DFT results

Within HSE06+SOC, holes in CdBeS2 in P-4m2 is found to have a Seebeck coefficient (1e+18 cm⁻³ doping, 600 K) of 641 μV K⁻¹, a Seebeck coefficient (1e+19 cm⁻³ doping, 600 K) of 444 μV K⁻¹, a Seebeck coefficient (1e+20 cm⁻³ doping, 600 K) of 252 μV K⁻¹ and a Seebeck coefficient (1e+21 cm⁻³ doping, 600 K) of 99 μV K⁻¹.